DFT results

Formula & Space group & System & Functional & Result \\
\hline
triclinic Ag$_{5}$Hf$_{2}$F$_{13}$ & No. 2 & - & r2SCAN+rVV10 & energy of formation -2.7 eV/atom \\
SrSc2F8 & C2/m & interstitial Sc & r2SCAN with HSE06 band edges & transition level above valence band (+3/+2) 5.99 eV; transition level below conduction band (+3/+2) 2.11 eV; transition level above valence band (+2/+1) 6.93 eV; transition level below conduction band (+2/+1) 1.17 eV; transition level above valence band (+1/0) 7.13 eV; transition level below conduction band (+1/0) 0.97 eV \\
triclinic Ag$_{2}$B$_{2}$S$_{3}$Se & No. 1 & P1 order with 42% unlike pairs & HSE06 & volume 17 Å³/atom \\
tetragonal Ce$_{2}$AsCl$_{2}$I & No. 99 & +1% uniaxial strain along [001] & PBEsol & net moment 0.3 μB/atom \\
BaAgPuO5 & C2/c & - & r²SCAN & net moment 0.0 μB/atom \\
cubic Sc$_{3}$Ag$_{3}$Sb$_{4}$ & No. 220 & - & r²SCAN & gap slope with pressure -1.1 meV/GPa; calculated gap slope with log volume 0.09 eV; calculated least direct gap slope with log volume -1.21 eV; hydrostatic bulk modulus 77.5 GPa \\
rhombohedral CsLiHg$_{2}$Br$_{6}$ & No. 148 & - & r2SCAN+rVV10 & mean electron mass 0.54 m_e \\
tetragonal Sr$_{2}$IrCu$_{3}$Ga$_{4}$ & No. 115 & - & r²SCAN & interband ε2 (3 eV) 6.3; interband ε2 (5 eV) 7.2 \\
orthorhombic silica & No. 19 & - & r²SCAN & electrons per atom (filled shells, Si 3p) 0.9; band centre from the valence band top (filled shells, Si 3p) -4.60 eV; electrons per atom (filled shells, O 2p) 5.2; band centre from the valence band top (filled shells, O 2p) -2.71 eV \\
rhombohedral YCu$_{2}$Al & No. 166 & - & r²SCAN & energy of formation -0.4 eV/atom \\
orthorhombic NiPd$_{2}$Sb$_{2}$ & No. 72 & - & HSE06 & calculated band gap with spin-orbit coupling 0.00 eV \\
tetragonal Mg$_{4}$TeSe$_{2}$S & No. 115 & - & r2SCAN and r2SCAN+rVV10 & electronic permittivity 4.38; ionic permittivity 2.45; refractive index 2.09; birefringence 0.001; reflectance below the gap 0.125; electronic polarisability 27.1 Å³ per formula unit \\